First-principles data

* ScSe2Y (Fd-3m, cubic): r2SCAN density 5.48 g/cm³, energy above competing phases 27 meV/atom, cohesive energy 5.20 eV/atom, states at Fermi level 0.58 per eV per atom
* (110)-oriented cubic perovskite CsF3Hg surface, top layer a half-occupied layer of F, then CsHgF, from the bulk band edges: r2SCAN surface electron affinity 5.62 eV
* P2Se6Te (R3, rhombohedral): r2SCAN and r2SCAN+rVV10 highest polar longitudinal frequency 468 cm-1
* CaPt4Si12 (Im-3, cubic): r2SCAN plasma frequency 3.99 eV, rms Fermi velocity 4.51 ×10⁵ m/s, resistivity times mean free path 15.2 ×10⁻¹⁶ Ω m²